Calculated properties

Formula & Space group & Functional & Result \\
\hline
YSc3Al4 & Im-3m & r²SCAN & unit cell volume (16 atoms) 324.7 Å³ \\
θ-tantalum mononitride & P$\bar{6}$m2, No. 187 & GGA-PBEsol & unit cell volume (Z = 1) 21.25 Å³ \\